Simulation summary

Li$_{2}$CaB$_{4}$C$_{4}$ [P2/c] by r2SCAN+rVV10 → magnetic moment 0.00 μB/formula unit
LaPbGe [Cmcm] by r2SCAN → magnetic moment 0.00 μB/formula unit
AgV2O5 [Pmmn] by r2SCAN+U → magnetic moment 0.00 μB/formula unit
CaMg$_{8}$Cd$_{4}$Zn$_{3}$S$_{16}$ [I$\bar{4}$m2] by r2SCANh → magnetic moment 0.00 μB/formula unit